First-principles data

ZrRhAuZn [I-4m2]; r2SCAN meta-GGA; ε<sub>2</sub> at 3 eV excluding the intraband (Drude) term 23; ε<sub>2</sub> at 5 eV excluding the intraband (Drude) term 10
TeSe<sub>2</sub>O<sub>6</sub> [P2<sub>1</sub>/c]; r2SCAN meta-GGA; energy above hull (E<sub>hull</sub>) 72 meV per atom; cohesion energy 3.47 eV/atom; density 4.28 g/cm^3; formation energy per atom including spin-orbit coupling -0.752 eV/atom
MgSe/MgS<sub>0.3125</sub>Se<sub>0.4375</sub>Te<sub>0.25</sub>, pseudomorphic on InP(001); HSE06 with spin–orbit coupling; conduction band offset (MgS<sub>0.3125</sub>Se<sub>0.4375</sub>Te<sub>0.25</sub> relative to MgSe) 0.0618 eV; valence band offset (MgSe relative to MgS<sub>0.3125</sub>Se<sub>0.4375</sub>Te<sub>0.25</sub>) -0.680 eV; theoretical bandgap of MgSe 3.52 eV; theoretical bandgap of MgS<sub>0.3125</sub>Se<sub>0.4375</sub>Te<sub>0.25</sub> 2.91 eV
La2TiPt3Ge4 [P-4m2]; r2SCAN meta-GGA; hyperbolic bandwidth 0.00 eV; absorptive part ε<sub>2</sub> of the interband dielectric function averaged from 800 to 2500 nm 27